## Ce2W3O12 (cerium tungsten oxide) (C2/c)
r2SCAN+U results
C46: -4.0 GPa

## Sc2GaSb (scandium gallium antimonide) (Cmcm)
r2SCAN meta-GGA results
C44: 32.5 GPa
C55: 76.4 GPa
C66: 28.8 GPa

## MgCrO4·5H2O (P-1)
r2SCAN+rVV10 results
C45: -2.3 GPa
C46: -3.9 GPa
C56: 0.1 GPa

## La5Y11O24 (lanthanum yttrium oxide) (P1)
r2SCAN meta-GGA results
C11: 207 GPa
C12: 98.3 GPa
C13: 96.8 GPa
C22: 217 GPa
C23: 99.0 GPa
C33: 215 GPa

## MnSc2ZrS6 (manganese scandium zirconium sulfide) (R3)
r2SCAN meta-GGA results
C15: 1.6 GPa

## Ca2IrB (R3m)
r2SCAN+rVV10 results
C11: 126 GPa
C12: 65.2 GPa
C13: 18.9 GPa
C33: 90.5 GPa
C44: 7.5 GPa
C14: 3.0 GPa

## NbOF3 (P212121)
r2SCAN meta-GGA results
C11: 50.7 GPa
C12: 21.9 GPa
C13: 11.5 GPa
C22: 76.8 GPa
C23: 27.7 GPa
C33: 73.8 GPa

## K4Be3O5 (potassium beryllium oxide) (C2/c)
r2SCAN meta-GGA results
C11: 69.7 GPa
C12: 13.8 GPa
C13: 31.5 GPa
C22: 222 GPa
C23: 25.4 GPa
C33: 77.7 GPa

## Y3Se2S2 (C2/m)
r2SCAN+rVV10 results
C44: 35.0 GPa
C55: 35.4 GPa
C66: 53.1 GPa
C15: 5.5 GPa
C25: -7.3 GPa
C35: 22.7 GPa

## Ca5Ge3O (I4/mcm)
r2SCAN meta-GGA results
C11: 91.2 GPa
C12: 15.3 GPa
C13: 22.2 GPa
C33: 73.3 GPa
C44: 34.7 GPa
C66: 27.3 GPa

## Y6AgIn5 intermetallic (Cmmm)
r2SCAN meta-GGA results
C11: 118 GPa
C12: 19.4 GPa
C13: 55.9 GPa
C22: 117 GPa
C23: 54.3 GPa
C33: 83.1 GPa

## C4H5CoN9 (P21/c)
r2SCAN+rVV10 results
C11: 50.5 GPa
C12: 32.7 GPa
C13: 15.2 GPa
C22: 41.7 GPa
C23: 19.6 GPa
C33: 45.5 GPa

## double perovskite Sr2CuIrO6
r2SCAN meta-GGA results
C11: 256 GPa
C12: 94.9 GPa
C13: 102 GPa
C33: 168 GPa
C44: 43.8 GPa
C66: 73.9 GPa

## GeSi3O8 (P3221)
r2SCAN meta-GGA results
C11: 79.2 GPa
C12: 16.1 GPa
C13: 19.5 GPa
C33: 110 GPa
C44: 53.3 GPa
C14: 11.4 GPa

## Ru4Ir5Zn intermetallic (P4/mmm)
r2SCAN meta-GGA results
C11: 651 GPa
C12: 126 GPa
C13: 203 GPa
C33: 474 GPa
C44: 182 GPa
C66: 171 GPa

## wurtzite-stannite Cu2ZnGeS4
r2SCAN meta-GGA results
C44: 31.7 GPa
C55: 31.1 GPa
C66: 34.9 GPa

## Sr4Pt3Ga (Pmm2)
r2SCAN meta-GGA results
C44: 20.6 GPa
C55: 25.0 GPa
C66: 24.5 GPa

## Pt3Si (platinum silicide) (C2/m)
r2SCAN meta-GGA results
C44: 50.2 GPa
C55: 86.2 GPa
C66: 76.1 GPa
C15: -10.8 GPa
C25: 3.0 GPa
C35: -12.9 GPa

## Sc4Zr3O12 (P-1)
r2SCAN meta-GGA results
C24: -8.9 GPa
C25: -13.2 GPa
C26: 27.5 GPa
C34: 20.3 GPa
C35: 1.8 GPa
C36: -21.3 GPa

## C8H6O6Pb (P-1)
r2SCAN+rVV10 results
C11: 30.0 GPa
C12: 19.2 GPa
C13: 15.5 GPa
C22: 80.5 GPa
C23: 32.2 GPa
C33: 106 GPa

## W5Sb4 (I4/m)
r2SCAN meta-GGA results
C11: 151 GPa
C12: 107 GPa
C44: 73.5 GPa
C66: 93.1 GPa
C16: 25.5 GPa

## YSc3P4 (Cmmm)
r2SCAN meta-GGA results
C44: 55.0 GPa
C55: 91.1 GPa
C66: 55.2 GPa

## Mg16Al13 intermetallic (Cm)
r2SCAN meta-GGA results
C11: 104 GPa
C12: 30.8 GPa
C13: 29.2 GPa
C22: 90.7 GPa
C23: 46.8 GPa
C33: 85.3 GPa

## Sc4Co2In5 intermetallic (P2/m)
r2SCAN meta-GGA results
C44: 53.3 GPa
C55: 37.6 GPa
C66: 59.3 GPa
C15: -12.1 GPa
C25: -0.6 GPa
C35: 7.0 GPa

## TiNbRu2 intermetallic (Fm-3m)
r2SCAN meta-GGA results
C11: 341 GPa
C12: 190 GPa
C44: 85.5 GPa

## ScIr4Ga3 intermetallic (P4/mmm)
r2SCAN meta-GGA results
C11: 343 GPa
C12: 150 GPa
C13: 200 GPa
C33: 246 GPa
C44: 99.0 GPa
C66: 130 GPa

## ScMn2GeC (Cmcm)
r2SCAN meta-GGA results
C11: 144 GPa
C12: 80.3 GPa
C13: 79.7 GPa
C22: 136 GPa
C23: 61.4 GPa
C33: 273 GPa

## MnZrSe4 (manganese zirconium selenide) (C2/m)
r2SCAN+rVV10 results
C46: -11.4 GPa

## TiRh4Zn2Si (titanium rhodium zinc silicide) (P4/mmm)
r2SCAN meta-GGA results
C11: 341 GPa
C12: 145 GPa
C13: 188 GPa
C33: 282 GPa
C44: 97.6 GPa
C66: 101 GPa

## MnIr2 (Pnma)
r2SCAN meta-GGA results
C11: 463 GPa
C12: 130 GPa
C13: 154 GPa
C22: 469 GPa
C23: 146 GPa
C33: 456 GPa

## MoP (molybdenum phosphide) (P-6m2)
r2SCAN meta-GGA results
C11: 367 GPa
C12: 125 GPa
C13: 152 GPa
C33: 515 GPa
C44: 175 GPa

## CaGeO3 (P-1)
r2SCAN meta-GGA results
C11: 134 GPa
C12: 41.7 GPa
C13: 49.2 GPa
C22: 115 GPa
C23: 43.2 GPa
C33: 175 GPa